Simulation summary

Formula & Space group & Theory & Result \\
\hline
CuAl3 & Pm-3m & PET-OMAD-S (machine-learned potential) & unit-cell volume 58.83 Å³; number of atoms in the cell 4 \\
Ge$_2$HfTa & #123 & MACE-MPA-0 (machine-learned potential) & cell volume V (4 atoms) 74.80 Å³ \\